Simulation summary

Na2PbPaCl8 in P2/m by r2SCAN+rVV10 → spacing between the uppermost valence band and the next one of like spin 1.37 eV, energy distance to the opposite-spin VBM 1.38 eV
NaNd2OsO6 in P21/c by DFT-r2SCAN → spacing between the uppermost valence band and the next one of like spin 0.04 eV
Ba2Nd2Fe4O11 in Cmmm by r2SCAN+U → spacing between the uppermost valence band and the next one of like spin 0.00 eV
CsIrTeO₆ in Imma by DFT-r2SCAN → spacing between the uppermost valence band and the next one of like spin 0.07 eV
CrH₂F₂ in C2/m by r2SCAN+U+rVV10 → spacing between the uppermost valence band and the next one of like spin 0.00 eV
Mn5O8 in C2/m by r2SCAN+U → spacing between the uppermost valence band and the next one of like spin 0.21 eV
K₃NpSb₂Se₆ in C2/m by r2SCAN+rVV10 → spacing between the uppermost valence band and the next one of like spin 0.10 eV